First-principles data

1. BaGa3Mg [I-4m2]: r²SCAN lowest zone-centre optic mode frequency (negative when imaginary) 82.39 cm^-1
2. film of cubic LaCd(100) on hexagonal Si3N4(10-10): r²SCAN+rVV10 with HSE06 band edges (remark: this method failed a lab check: a barrier's change between two metals on one substrate) Φ_Bn 3.21 eV, Φ_Bp 2.58 eV